formula & symmetry & theory & result \\
\hline
PbPdYb & P6̄2m, no. 189 & r²SCAN & bulk modulus 75 GPa \\
IrCo3Al4 & P4/mmm & HSE06 & formation energy -0.63 eV per atom \\